formula & symmetry & system & functional & result \\
\hline
CdZnSe2 & I-42d & electrons & HSE06+SOC & Seebeck coefficient at 600 K (doping 1e+18 per cm³) -320 μV/K; Seebeck coefficient at 600 K (doping 1e+19 per cm³) -143 μV/K; Seebeck coefficient at 600 K (doping 1e+20 per cm³) -43 μV/K \\
AgZn2AlSe4 & I-42m & Yb on Ag's site & r2SCAN with HSE06 band edges & unpaired electrons (charge +2) 1; unpaired electrons (charge +1) 0.00 \\
ZnMn$_3$(P$_2$O$_7$)$_2$ & P2$_1$/c & - & HSE06 & sizes of the largest moments within atomic spheres (Mn) 4.25 μB \\
Ti(H$_2$PO$_4$)(PO$_4$) & P2$_1$/c & - & r2SCAN+rVV10 & electron mass (along a) 3.2 m_e; electron mass (along b) 23 m_e \\